First-principles data

| Formula | Symmetry | Functional | Result |
|---|---|---|---|
| La2Rh4Ge3Si | P-4m2 | r2SCAN meta-GGA | (ρλ)_max (worst transport axis) 38.6 ×10⁻¹⁶ Ω m² |
| CaCuAu4Ga2 | R-3m | r2SCAN meta-GGA | (ρλ)_max (worst transport axis) 24.6 ×10⁻¹⁶ Ω m² |
| Hf6InAl | P4/mmm | r2SCAN meta-GGA | (ρλ)_max (worst transport axis) 17.9 ×10⁻¹⁶ Ω m² |
| MnRhPt6 | P4/mmm | r2SCAN meta-GGA | (ρλ)_max (worst transport axis) 9.65 ×10⁻¹⁶ Ω m² |
| Sc3Pd2Al4 | C2/m | r2SCAN meta-GGA | (ρλ)_max (worst transport axis) 28.6 ×10⁻¹⁶ Ω m² |
| ScHf2Rh3 | P4/mmm | r2SCAN meta-GGA | (ρλ)_max (worst transport axis) 8.37 ×10⁻¹⁶ Ω m² |
| Ti2CoPd | P4/mmm | r2SCAN meta-GGA | (ρλ)_max (worst transport axis) 24.1 ×10⁻¹⁶ Ω m² |
| Dy3Pt2Ga9 | Immm | r2SCAN meta-GGA | (ρλ)_max (worst transport axis) 36.5 ×10⁻¹⁶ Ω m² |
| Mg2TiFeRh4 | P4/mmm | r2SCAN meta-GGA | (ρλ)_max (worst transport axis) 29.1 ×10⁻¹⁶ Ω m²; current spin polarisation P 42 % |
| YTiAs2 | R-3m | r2SCAN meta-GGA | (ρλ)_max (worst transport axis) 33.6 ×10⁻¹⁶ Ω m² |
| Sr2AgIn | P21/m | r2SCAN meta-GGA | (ρλ)_max (worst transport axis) 70.3 ×10⁻¹⁶ Ω m² |
| Ti2VFe | P4/mmm | r2SCAN meta-GGA | (ρλ)_max (worst transport axis) 21.0 ×10⁻¹⁶ Ω m² |
| Ca2AgSi2 | C2/m | r2SCAN meta-GGA | (ρλ)_max (worst transport axis) 50.3 ×10⁻¹⁶ Ω m² |
| Nd3Au6Sn5 | Pmmn | r2SCAN meta-GGA | (ρλ)_max (worst transport axis) 44.4 ×10⁻¹⁶ Ω m² |
| HfFe3P2 | C2/m | r2SCAN meta-GGA | (ρλ)_max (worst transport axis) 56.1 ×10⁻¹⁶ Ω m²; current spin polarisation P -30 % |
| Ca4In3Si | Pmm2 | r2SCAN meta-GGA | (ρλ)_max (worst transport axis) 87.3 ×10⁻¹⁶ Ω m² |
| Y4PdS3 | Cmmm | r2SCAN meta-GGA | (ρλ)_max (worst transport axis) 27.4 ×10⁻¹⁶ Ω m² |
| ErZn2 | Imma | r2SCAN meta-GGA | (ρλ)_max (worst transport axis) 19.2 ×10⁻¹⁶ Ω m² |
| Rh2NbGa | I4/mmm | r2SCAN meta-GGA | (ρλ)_max (worst transport axis) 35.5 ×10⁻¹⁶ Ω m² |
| Mg14HfZn | P-6m2 | r2SCAN meta-GGA | (ρλ)_max (worst transport axis) 28.4 ×10⁻¹⁶ Ω m² |
| Ta5W4 | I4/mmm | r2SCAN meta-GGA | (ρλ)_max (worst transport axis) 10.5 ×10⁻¹⁶ Ω m² |
| La3YPd12 | P4/mmm | r2SCAN meta-GGA | (ρλ)_max (worst transport axis) 22.0 ×10⁻¹⁶ Ω m² |
| Sr2RhAu | P2_1/m | r2SCAN meta-GGA | (ρλ)_max (worst transport axis) 108 ×10⁻¹⁶ Ω m² |
| Ga7Al2 | P-31m | r2SCAN meta-GGA | (ρλ)_max (worst transport axis) 6.33 ×10⁻¹⁶ Ω m² |